Simulation summary

the study of a defect in HSE06 (with r²SCAN+rVV10's lattice and size correction) gives a substitutional F impurity at the O site (F_O) in CsNO3 in R3m a dopant donor level below the CBM (HSE06) of 3.93 eV, an EA − E_VBM of the defect (HSE06) of 2.30 eV and a HSE06 trap depth of the deepest defect level, relative to the nearest band edge of 2.30 eV.
the study of a defect in HSE06 (with r²SCAN's lattice and size correction) predicts that P on Si's site in NaSi2N3 in Cmc21 has a dopant donor level below the CBM (HSE06) of 1.57 eV, an EA − E_VBM of the defect (HSE06) of 4.18 eV and a HSE06 trap depth of the deepest defect level, relative to the nearest band edge of 1.57 eV.